Computed values

Compound & Symmetry & Functional & Result \\
\hline
YGaO$_{2}$ & R$\bar{3}$m & r2SCAN & unit cell volume (hexagonal axes) 187.0 Å³; number of atoms in the cell 12; volume per atom 15.58 Å³ \\
Ir$_{6}$GaSn$_{2}$B$_{3}$ & P$\bar{6}$2m & r2SCAN & unit cell volume (24 atoms) 352.1 Å³ \\
Mg$_{2}$AlGaAs$_{2}$O$_{2}$ & Pc & MACE-MPA-0 (machine-learned potential) & conventional cell volume 276.8 Å³; number of formula units Z 2 \\
Al2BN3 & P3m1 & PET-OMAD-S (machine-learned potential) & volume of the unit cell 107.9 Å³; number of formula units Z 2 \\
LaSiI & P$\bar{3}$m1 & vdW-DF3-opt2 & cell volume 179.8 Å³; number of atoms in the cell 6; volume per atom 29.97 Å³ \\
Mg$_{2}$ZnAs$_{2}$ & P3m1 & r2SCAN & cell volume V 100.1 Å³; number of atoms in the cell 5 \\
In2TeSe & R3m & LDA & unit cell volume (hexagonal axes) 372.9 Å³; number of formula units Z 3; volume per atom 31.07 Å³ \\
BaWO$_{3}$ & Pm$\bar{3}$m & WC & volume of the conventional unit cell (5 atoms) 65.35 Å³; volume per atom 13.07 Å³ \\